DFT results

Sn<sub>5</sub>Se<sub>7</sub> (C2/m, no. 12) by r2SCAN+rVV10 => volume of the unit cell 643.9 Å³, number of atoms in the cell 24, volume per atom 26.83 Å³
CdHg<sub>2</sub>Zn<sub>2</sub>S<sub>5</sub> (R3m, no. 160) by PET-OMat-S (machine-learned potential) => unit cell volume (hexagonal axes) 719.8 Å³, number of atoms in the cell 30, volume per atom 23.99 Å³
La<sub>12</sub>AgBiMg<sub>5</sub>Pt<sub>5</sub>O<sub>36</sub> (P-1, no. 2) by HSEsol => conventional cell volume 753.0 Å³, number of atoms in the cell 60
VPtGe (P2<sub>1</sub>/m, no. 11) by MS-PBEl => unit cell volume (6 atoms) 86.23 Å³
CaSnAsBr<sub>3</sub> (P3m1, no. 156) by r2SCAN+rVV10 => volume of the conventional unit cell 192.2 Å³, number of formula units Z 1, volume per atom 32.04 Å³
Mg3SeTe2 (P3m1) by r2SCAN => unit cell volume (Z = 2) 373.0 Å³
Fe<sub>13</sub>Co<sub>2</sub>Ir (P4/mmm, no. 123) by PBEsol => conventional cell volume (16 atoms) 180.5 Å³
BaPtIn<sub>5</sub> (P4/mmm, no. 123) by WC => cell volume 181.0 Å³, number of formula units Z 1, volume per atom 25.85 Å³
Mn<sub>4</sub>O<sub>7</sub>F (P2<sub>1</sub>, no. 4) by r2SCAN+U => volume of the conventional unit cell 229.9 Å³, number of atoms in the cell 24
Pd8Sn2P (C2/m) by r2SCAN => cell volume 350.9 Å³, number of formula units Z 2, volume per atom 15.95 Å³
CoCu<sub>2</sub> (P-3m1, no. 164) by HSE06 => unit-cell volume (3 atoms) 35.90 Å³
B-Ta2O5 (C2/c) by TM => volume of the unit cell 335.8 Å³, number of formula units Z 4